Computed values

crystal, space group, case, functional, remark, result, experiment
Ba2ScZrO6, Fm-3m, -, DFT (r2SCAN), -, hull distance 50 meV per atom; cohesive energy per atom 6.41 eV per atom; total density of states (TDOS) at EF 0.42 per eV per atom; γ_bare 9.9 mJ/(mol K²); ρ_calc 5.70 g/cm3, -
Ca3ZnGa2, Cmmm, -, DFT (r2SCAN), -, hull distance 52 meV per atom; cohesive energy per atom 2.64 eV per atom; total density of states (TDOS) at EF 0.49 per eV per atom; γ_bare 6.90 mJ/(mol K²); ρ_calc 3.70 g/cm3, -
L12 TaRh3, Pm-3m, -, PBEsol+DMFT, -, electronic specific-heat coefficient γ 5.368 mJ/(mol K²), -
ScRu5Ga6, Immm, -, DFT (r2SCAN), -, hull distance 48 meV per atom; cohesive energy per atom 4.79 eV per atom; total density of states (TDOS) at EF 0.43 per eV per atom; γ_bare 12.1 mJ/(mol K²); ρ_calc 9.48 g/cm3, -
Sr3PdSn3, C2/m, -, DFT (r2SCAN), -, hull distance 17 meV per atom; cohesive energy per atom 3.54 eV per atom; total density of states (TDOS) at EF 0.35 per eV per atom; γ_bare 5.74 mJ/(mol K²); ρ_calc 5.63 g/cm3; spin-orbit-corrected formation energy per atom -0.784 eV per atom, -
Mg3Pd2Cu, Cmmm, -, DFT (r2SCAN), -, hull distance 25 meV per atom; cohesive energy per atom 3.37 eV per atom; total density of states (TDOS) at EF 0.33 per eV per atom; γ_bare 4.68 mJ/(mol K²); ρ_calc 6.20 g/cm3, -
HfRuIrGa, F-43m, -, DFT (PBEsol), -, lowest zone-center optical phonon frequency (negative if imaginary) 169.7 1/cm; orientation-averaged linear thermal expansion coefficient αL(300 K) 7.106 ppm/K; macroscopic Grüneisen parameter at 300 K 1.918; Cp at 300 K 96.08 J/(mol K); entropy at 298.15 K 133.04 J/(mol K), -
Ca3PdN, Pmma, -, DFT (r2SCAN), -, hull distance 115 meV per atom; cohesive energy per atom 3.72 eV per atom; total density of states (TDOS) at EF 0.29 per eV per atom; γ_bare 3.40 mJ/(mol K²); ρ_calc 3.65 g/cm3, -
AcCuPu2N4, Cmcm, -, DFT (r2SCAN), -, hull distance 0.0 meV per atom; cohesive energy per atom 5.36 eV per atom; total density of states (TDOS) at EF 0.14 per eV per atom; γ_bare 2.72 mJ/(mol K²); ρ_calc 11.58 g/cm3; spin-orbit-corrected formation energy per atom -1.257 eV per atom, -
BaMgSn2, Pnma, -, DFT (r2SCAN), -, hull distance 52 meV per atom; cohesive energy per atom 3.14 eV per atom; total density of states (TDOS) at EF 0.16 per eV per atom; γ_bare 1.56 mJ/(mol K²); ρ_calc 5.21 g/cm3; spin-orbit-corrected formation energy per atom -0.572 eV per atom, -
V2Si, Pnma, -, DFT (r2SCAN), -, hull distance 40 meV per atom; cohesive energy per atom 5.21 eV per atom; total density of states (TDOS) at EF 0.25 per eV per atom; γ_bare 1.77 mJ/(mol K²); ρ_calc 5.41 g/cm3, V2Si (phase not stated): density 5.48 g/cm³ (288 to 298 K)
(010) Hf3Ti2TaN6 surface, C2/m, 4.7 Å film, PBEsol+DMFT, -, electronic specific-heat coefficient γ 23.58 mJ/(mol K²), -
olivine-type Mg2SnS4, -, -, DFT (r2SCAN), -, S_vib at 50 K 16.1 J/(mol K); S_vib at 100 K 57.4 J/(mol K); S_vib at 200 K 137.2 J/(mol K); S_vib at 298 K 196.7 J/(mol K); S_vib at 600 K 312.2 J/(mol K); S_vib at 1000 K 399.7 J/(mol K), -
Zr8Pd3Cu, P4/mmm, -, DFT (r2SCAN), -, hull distance 3 meV per atom; cohesive energy per atom 5.54 eV per atom; total density of states (TDOS) at EF 0.62 per eV per atom; γ_bare 17.4 mJ/(mol K²); ρ_calc 7.75 g/cm3, -
GaAl3N4, I-42m, -, DFT (PBEsol), -, lowest zone-center optical phonon frequency (negative if imaginary) 256.4 1/cm; orientation-averaged linear thermal expansion coefficient αL(300 K) 3.146 ppm/K; macroscopic Grüneisen parameter at 300 K 0.759; Cp at 300 K 127.44 J/(mol K); entropy at 298.15 K 95.60 J/(mol K), -
Sr2AuN, R-3m, -, DFT (r2SCAN), -, "constant-volume heat capacity (Cv, 50 K) 42.0 J/(mol K); constant-volume heat capacity (Cv, 100 K) 68.0 J/(mol K); constant-volume heat capacity (Cv, 200 K) 87.6 J/(mol K); constant-volume heat capacity (Cv, 298 K) 93.6 J/(mol K); constant-volume heat capacity (Cv, 600 K) 98.0 J/(mol K); constant-volume heat capacity (Cv, 1000 K) 99.2 J/(mol K)", -
Zr2RuAl3, P63/mmc, -, DFT (r2SCAN), -, hull distance 3 meV per atom; cohesive energy per atom 5.43 eV per atom; total density of states (TDOS) at EF 0.58 per eV per atom; γ_bare 8.16 mJ/(mol K²); ρ_calc 5.90 g/cm3, -
Lu2Hf2O7, C2/m, -, DFT (r2SCAN), -, S_vib at 50 K 25 J/(mol K); S_vib at 100 K 79 J/(mol K); S_vib at 200 K 178 J/(mol K); S_vib at 298 K 257 J/(mol K); S_vib at 600 K 425 J/(mol K); S_vib at 1000 K 559 J/(mol K), -
Ru2AlP, Cmcm, -, DFT (r2SCAN), -, hull distance 16 meV per atom; cohesive energy per atom 5.56 eV per atom; total density of states (TDOS) at EF 0.26 per eV per atom; γ_bare 2.44 mJ/(mol K²); ρ_calc 8.03 g/cm3, -
Zr2Nb2Ru, I4/mmm, -, DFT (r2SCAN), -, hull distance 29 meV per atom; cohesive energy per atom 6.37 eV per atom; total density of states (TDOS) at EF 0.93 per eV per atom; γ_bare 11.00 mJ/(mol K²); ρ_calc 8.38 g/cm3, -
Ag6S2F, C2/m, -, DFT (r2SCAN), -, hull distance 64 meV per atom; cohesive energy per atom 2.97 eV per atom; total density of states (TDOS) at EF 0.12 per eV per atom; γ_bare 2.52 mJ/(mol K²); ρ_calc 7.89 g/cm3, -
Sc3SeS2, P-3m1, -, "r²SCAN, harmonic, at constant volume", -, "molar heat capacity at constant volume at 298 K (harmonic, r²SCAN) 136.8 J/(mol K)", -
Pb2(CO3)Cl2, P4/mbm, -, DFT (r2SCAN), -, S_vib at 50 K 50.4 J/(mol K); S_vib at 100 K 115.2 J/(mol K); S_vib at 200 K 204.0 J/(mol K); S_vib at 298 K 263.2 J/(mol K); S_vib at 600 K 380.0 J/(mol K); S_vib at 1000 K 475.2 J/(mol K), -
TiMn2Ga4, I4/mmm, -, DFT (r2SCAN), -, hull distance 74 meV per atom; cohesive energy per atom 3.48 eV per atom; total density of states (TDOS) at EF 0.44 per eV per atom; γ_bare 7.21 mJ/(mol K²); ρ_calc 7.05 g/cm3, -
Zr2OsCo, R-3m, -1.5% biaxial strain in the (110) plane, PBEsol+DMFT, not the ground state, electronic specific-heat coefficient γ 17.288 mJ/(mol K²), -
Mg8Pd2In3, Cmmm, -, DFT (r2SCAN), -, hull distance 71 meV per atom; cohesive energy per atom 2.50 eV per atom; total density of states (TDOS) at EF 0.34 per eV per atom; γ_bare 10.4 mJ/(mol K²); ρ_calc 4.36 g/cm3, -
Ti6PtAs2, P-62m, -, PBEsol+DMFT, -, electronic specific-heat coefficient γ 22.068 mJ/(mol K²), -
PtSnP, P21/c, -, DFT (r2SCAN), -, hull distance 62 meV per atom; cohesive energy per atom 4.66 eV per atom; total density of states (TDOS) at EF 0.03 per eV per atom; γ_bare 0.18 mJ/(mol K²); ρ_calc 9.87 g/cm3; spin-orbit-corrected formation energy per atom -0.544 eV per atom, -
ordered IrGa0.5Al0.5, Fm-3m, -, DFT (r2SCAN), -, hull distance 16 meV per atom; cohesive energy per atom 5.89 eV per atom; total density of states (TDOS) at EF 0.24 per eV per atom; γ_bare 1.12 mJ/(mol K²); ρ_calc 14.67 g/cm3; spin-orbit-corrected formation energy per atom -0.695 eV per atom, -
ZrCoP, Pnma, -, DFT (r2SCAN), -, "constant-volume heat capacity (Cv, 50 K) 8.7 J/(mol K); constant-volume heat capacity (Cv, 100 K) 32.4 J/(mol K); constant-volume heat capacity (Cv, 200 K) 57.3 J/(mol K); constant-volume heat capacity (Cv, 298 K) 66.0 J/(mol K); constant-volume heat capacity (Cv, 600 K) 72.3 J/(mol K); constant-volume heat capacity (Cv, 1000 K) 73.8 J/(mol K)", -
CoCuAl2, Cmme, on the lattice of IrCuAl2, PBEsol+DMFT, -, electronic specific-heat coefficient γ 1.348 mJ/(mol K²), -
Ti2S, Pnnm, -, DFT (r2SCAN), -, S_vib at 50 K 1.8 J/(mol K); S_vib at 100 K 12.3 J/(mol K); S_vib at 200 K 41.7 J/(mol K); S_vib at 298 K 66.0 J/(mol K); S_vib at 600 K 114.3 J/(mol K); S_vib at 1000 K 151.8 J/(mol K), -